Simulation summary

We ran r2SCAN meta-GGA on tetragonal Co3P2 (P-4m2, No. 115) and found that its total spin moment per formula unit is 0.21 μB. When orthorhombic CuVF8 (P21212, No. 18) is calculated with r2SCAN+U, the total spin moment per formula unit is 0.00 μB. We ran r2SCAN meta-GGA on tetragonal Mg2Co2Ge (P4/mbm, No. 127) and found that its total spin moment per formula unit is 0.00 μB. We ran DFT (PBE) on tetragonal LuGeSi (I41/amd, No. 141) and found that its total spin moment per formula unit is 0.00 μB.